{"compound": "tetragonal ZrPt2Cu", "space_group": "P4/mmm", "method": "r²SCAN", "unit-cell volume (4 atoms) [Å³]": 64.20}
{"compound": "CsCl-type TiRu", "method": "r²SCAN", "unit-cell volume (2 atoms) [Å³]": 28.84}
{"compound": "trigonal BiCu18Sc17O36", "space_group": "P-3m1", "method": "r2SCANh", "unit-cell volume [Å³]": 928.1, "number of formula units Z": 1}
{"compound": "tetragonal KMg4Bi3", "space_group": "P4/mmm", "method": "r²SCAN", "unit-cell volume [Å³]": 256.7, "number of formula units Z": 1}